{"compound": "L12 Pt3Ti", "system": "-3% uniaxial deformation along [110]", "method": "LAK", "average electron speed at the Fermi level [10⁵ m/s]": 2.777, "strain energy E_s [meV atom⁻¹]": 14.10, "axial stress under uniaxial loading (tensile positive) [GPa]": -10.66}
{"compound": "Fe3Ge", "space_group": "Fm-3m", "method": "DFT-r2SCAN", "average electron speed at the Fermi level [10⁵ m/s]": 3.585, "spin polarization near E_F [%]": -52.28}
{"compound": "La2YGa", "space_group": "P4/mmm", "method": "r2SCAN+SOC", "average electron speed at the Fermi level [10⁵ m/s]": 3.186}
{"compound": "La2PdRh", "space_group": "P4/mmm", "method": "DFT-HSE06", "remark": "doubtful", "average electron speed at the Fermi level [10⁵ m/s]": 5.242}
{"compound": "NiAs-type ZrTe", "space_group": "P63/mmc", "method": "MS2", "remark": "doubtful", "average electron speed at the Fermi level [10⁵ m/s]": 3.213}
{"compound": "HfPt2Y", "space_group": "P4/mmm", "method": "SOGGA", "average electron speed at the Fermi level [10⁵ m/s]": 4.637, "VRH shear modulus G [GPa]": 39.91, "E_VRH [GPa]": 109.7, "C11 [GPa]": 188.1, "C12 [GPa]": 124.2, "C13 [GPa]": 121.8}
{"compound": "L12 AuPd3", "space_group": "Pm-3m", "method": "DFT-PBEsol", "remark": "doubtful", "average electron speed at the Fermi level [10⁵ m/s]": 2.507}
{"compound": "CaIn2Sb", "space_group": "P4/mmm", "system": "at 4.5 GPa", "method": "AM05", "remark": "doubtful", "average electron speed at the Fermi level [10⁵ m/s]": 7.862}
{"compound": "FeMgSc2", "space_group": "P4/mmm", "system": "-1% equibiaxial strain in (001)", "method": "AM05", "remark": "doubtful", "average electron speed at the Fermi level [10⁵ m/s]": 3.400}
{"compound": "ordered Ti0.5Zr0.5", "space_group": "P2_1/m", "system": "in the TiTa lattice", "method": "DFT (LDA)", "remark": "doubtful", "average electron speed at the Fermi level [10⁵ m/s]": 2.515}
{"compound": "TaCu", "space_group": "P4/mmm", "method": "DFT-PBEsol", "remark": "doubtful", "average electron speed at the Fermi level [10⁵ m/s]": 4.722}